Computed values

| compound | symmetry | case | functional | remark | net spin moment [μB/atom] |
|---|---|---|---|---|---|
| K3AgO | No. 221 | - | r²SCAN | - | 0.00 |
| indium oxychloride | No. 59 | - | r2SCAN+rVV10 | - | 0.00 |
| Mg4CdIn | No. 123 | - | r²SCAN | - | 0.00 |
| Sc3Ru2C3 | No. 63 | - | r²SCAN | - | 0.00 |
| CdI2-type GeI2 | P-3m1 | - | vdW-DF-cx | - | 0.00 |
| Er3Nb2B10 | P6/mmm | - | GGA-PBE | 4f moments left out | 0.00 |
| CuSiB6S2 | C2/m | - | r2SCAN+rVV10 | - | 0.00 |
| gallium antimonate | No. 14 | - | r²SCAN | - | 0.00 |
| AgMo3Te3 | No. 176 | - | r²SCAN | - | 0.00 |
| Li2BaTe2 | I4/mmm | - | r²SCAN | - | 0.00 |
| aluminium vanadate | No. 181 | - | GGA-PBE | - | 0.00 |
| Ba5Te4I6 | No. 85 | - | r2SCAN+rVV10 | - | 0.00 |
| CsMgP | No. 129 | - | r2SCAN+rVV10 | - | 0.00 |
| Na2C2 | Immm | - | r²SCAN | - | 0.00 |
| ZnNbVO6 | Cm | - | r²SCAN | - | 0.00 |
| Cs2AgCuO2 | Fmmm | - | r²SCAN | - | 0.00 |
| Hg2Ti5O12 | No. 81 | - | GGA-PBE | - | 0.00 |
| CuPdO2 | Pmmm | - | r²SCAN | - | 0.00 |
| Tl2HgSb2Te5 | No. 156 | - | r2SCAN+rVV10 | - | 0.00 |
| Y2CI | No. 164 | - | r2SCAN+rVV10 | - | 0.04 |
| Fe2SeTe | P4mm | sheet, 4 layers | DFT-LDA | - | 0.87 |
| Nb2PbC | No. 164 | - | r²SCAN | - | 0.00 |
| MgAuIn | No. 131 | - | r²SCAN | - | 0.00 |
| yttrium disilicide | No. 131 | - | r2SCAN+rVV10 | - | 0.00 |
| Li2CaTiO4 | No. 121 | - | HSE | - | 0.00 |
| RbTaS3 | No. 33 | - | r²SCAN | - | 0.00 |
| K2ThO3 | No. 15 | - | r²SCAN | - | 0.00 |
| Li2SrSi2 | No. 139 | - | r²SCAN | - | 0.00 |
| Tl2BrCl | No. 166 | - | r2SCAN+rVV10 | - | 0.00 |
| LiRh3H8 | No. 221 | - | GGA-PBEsol | - | 0.00 |
| CuNi3Sn2S8 | No. 44 | - | r²SCAN | the magnetic order is undecided | 0.07 |
| Mn2CrTi2N5 | No. 160 | - | r2SCAN+rVV10 | - | 0.00 |